First-principles data

ZrSeTe (P-3m1, No. 164) was studied in LDA, where its unit-cell volume (Z = 2) equals 151.0 Å³.
Within rev-vdW-DF2, TiMoSeTe$_{3}$ (P3m1, No. 156) is found to have a conventional cell volume of 149.4 Å³ and a number of formula units Z of 1.
Sn6PbSi3 (Cm) was studied in r²SCAN, where its cell volume V (Z = 2) equals 612.5 Å³.
Ca3SiO5 (I4/m) was studied in r²SCAN, where its unit cell volume (36 atoms) equals 442.8 Å³.
Within SevenNet-0 (machine-learned potential), B$_{4}$N$_{2}$AsP (Pm, No. 6) (remark: doubtful: it relaxed to a cell whose proportions differ from the given one's by over 8%) is found to have a unit cell volume of 71.26 Å³ and a number of formula units Z of 1.
Within r²SCAN, YHf2Ni9 (R-3m) is found to have a conventional cell volume (hexagonal axes) of 476.3 Å³, a number of formula units Z of 3 and a volume per atom of 13.23 Å³.
Au$_{4}$In$_{2}$Ge (P-1, No. 2) was studied in r²SCAN, where its unit-cell volume equals 295.1 Å³ and its number of formula units Z equals 2.
Within r2SCAN+rVV10, Na$_{2}$AuSb (Cmcm, No. 63) is found to have a cell volume of 398.9 Å³ and a number of formula units Z of 4.
SrNi(CN)$_{4}$ (C2/m, No. 12) was studied in r²SCAN, where its volume of the unit cell (20 atoms) equals 354.6 Å³.
Within PET-OMAD-S+D3(BJ) (machine-learned potential), Bi$_{2}$Te$_{3}$ (R-3m, No. 166) is found to have a unit cell volume (hexagonal axes, Z = 3) of 473.2 Å³.
Within r²SCAN, Mn$_{2}$FeAl (Fm-3m, No. 225) (remark: not the ground state) is found to have a volume of the unit cell of 205.3 Å³ and a number of formula units Z of 4.
Within PBEsol, CoPt$_{2}$Ni (Cmmm, No. 65) (remark: not the ground state) is found to have a unit-cell volume (Z = 2) of 102.6 Å³.
orthorhombic tridymite (SiO2) (C2221) was studied in non-SCC DFTB (tight binding), where its unit cell volume (24 atoms) equals 333.8 Å³ and its volume per atom equals 13.91 Å³.
Within r2SCAN+U, Ni$_{2}$CoV$_{2}$O$_{8}$ (Cmce, No. 64) is found to have a unit-cell volume of 562.1 Å³ and a number of formula units Z of 4.
La$_{4}$PdCuZn$_{2}$ (P-6m2, No. 187) was studied in BEEF-vdW, where its volume of the unit cell equals 222.0 Å³ and its number of atoms in the cell equals 8.
Fe₆NiPtN₂ (Fm-3m, No. 225) was studied in PBEsol, where its cell volume (40 atoms) equals 426.8 Å³ and its volume per atom equals 10.67 Å³.
Within r2SCAN+U, CuNi$_{3}$O$_{4}$ (Cmmm, No. 65) is found to have a volume of the conventional unit cell (16 atoms) of 148.5 Å³.
Within vdW-DF3-opt1, LaAgCu$_{4}$ (F-43m, No. 216) is found to have a unit cell volume (Z = 4) of 373.6 Å³ and a volume per atom of 15.57 Å³.
Within PET-OMat-S (machine-learned potential), Au$_{4}$AgSn$_{3}$ (Pmm2, No. 25) is found to have a unit-cell volume of 184.9 Å³ and a number of atoms in the cell of 8.
Within r²SCAN, Y$_{5}$Si (C2/m, No. 12) is found to have a unit cell volume of 376.5 Å³ and a number of atoms in the cell of 12.
Within r²SCAN, NiO (P63/mmc) is found to have a unit-cell volume of 108.6 Å³ and a number of formula units Z of 6.
Ni$_{2}$Si$_{3}$ (P-4c2, No. 116) was studied in MACE-MPA-0 (machine-learned potential), where its unit cell volume (Z = 4) equals 251.8 Å³.
wurtzite ZnO was studied in PET-OMat-S+D3(BJ) (machine-learned potential), where its unit cell volume equals 48.53 Å³ and its number of atoms in the cell equals 4.
Sn$_{3}$Ge$_{3}$Pb$_{2}$ (R3m, No. 160) was studied in PBEsol, where its unit cell volume (hexagonal axes) equals 761.4 Å³, its number of formula units Z equals 3 and its volume per atom equals 31.72 Å³.
C$_{9}$H$_{16}$N$_{2}$O$_{3}$ (P-1, No. 2) was studied in r2SCAN+rVV10, where its cell volume equals 479.4 Å³, its number of atoms in the cell equals 60 and its volume per atom equals 7.990 Å³.
Within r2SCAN-L, YSn2 (P6/mmm) is found to have a cell volume (3 atoms) of 80.92 Å³.
Within LDA, orthorhombic SiSe$_{2}$ is found to have a unit cell volume (Z = 4) of 311.4 Å³.
W$_{2}$PtAl$_{3}$ (R-3m, No. 166) was studied in r²SCAN, where its cell volume (hexagonal axes) equals 263.3 Å³, its number of formula units Z equals 3 and its volume per atom equals 14.63 Å³.
Within r²SCAN, Sc$_{6}$NbTe$_{2}$ (P-62m, No. 189) is found to have a cell volume V (9 atoms) of 210.2 Å³.
TiV8 (I4/mmm) was studied in r²SCAN, where its unit cell volume (18 atoms) equals 254.9 Å³.
Sb$_{4}$SeS$_{3}$I$_{4}$ (Pm, No. 6) was studied in PET-OMat-S+D3(BJ) (machine-learned potential), where its unit-cell volume (Z = 1) equals 352.3 Å³.
Within r²SCAN, Au2AlInO4 (R-3m) is found to have a unit-cell volume (hexagonal axes, 24 atoms) of 308.6 Å³ and a volume per atom of 12.86 Å³.